Computed values

| Compound | Symmetry | Theory | Result |
|---|---|---|---|
| RhTl2LiCl6 | P-3m1 | r²SCAN+rVV10 | cell volume V 236.8 Å³; number of formula units Z 1 |
| TlMg | R-3m | r2SCAN | unit cell volume (hexagonal axes) 308.2 Å³; number of formula units Z 6; volume per atom 25.68 Å³ |
| Ca6SnO8 | P63/mmc | HSE06 | cell volume V (30 atoms) 433.2 Å³ |
| HfMgN2 | I4_1/amd | r²SCAN+rVV10 | conventional cell volume 177.0 Å³; number of atoms in the cell 16; volume per atom 11.06 Å³ |
| Mg2AuZn3 | R-3m | LDA | unit-cell volume (hexagonal axes, Z = 3) 283.1 Å³; volume per atom 15.73 Å³ |
| Hg3Sb2I2 | P-1 | vdW-DF3-opt2 | unit cell volume 252.2 Å³; number of atoms in the cell 7 |
| Tl2LaAcSe2S2 | P2/m | SevenNet-l3i5 (machine-learned potential) | volume of the conventional unit cell 259.4 Å³; number of atoms in the cell 8 |
| RhTa4B4 | C2/m | PBE | conventional cell volume (36 atoms) 421.9 Å³ |
| AlPdZr | P6_3/mmc | PET-OMat-S (machine-learned potential) | conventional cell volume 107.4 Å³; number of formula units Z 2 |
| Nb3MoCN2 | Immm | vdW-DF2 | cell volume 176.7 Å³; number of formula units Z 2 |
| Ni17Zr2 | R-3m | r2SCAN | unit cell volume (hexagonal axes, 57 atoms) 668.6 Å³; volume per atom 11.73 Å³ |
| PbCd3STe3 | P3m1 | HISS+SOC | volume of the unit cell (8 atoms) 276.8 Å³ |